Within r²SCAN, over all directions, DyAgTe2 [P-42_1m] is found to have an electron effective mass m* of 0.49 m0.
K2Cr2SnS6 [C2/m] was studied in r²SCAN, where its electron effective mass m* equals 2.00 m0.
Within PBEsol, HgZn3S4 [P3m1] (-1% biaxial strain in the (0001) plane) is found to have an electron effective mass m* of 0.13 m0.
Within r²SCAN+D3(BJ), an isolated sheet of Hf2Pt3S7Se3 [Cm] (1 layer) is found to have an electron effective mass m* of 0.51 m0.